Computed values

WO(P<sub>2</sub>O<sub>7</sub>) (space group C2/m) | r2SCAN+rVV10 | atomization energy per atom with SOC 5.74 eV per atom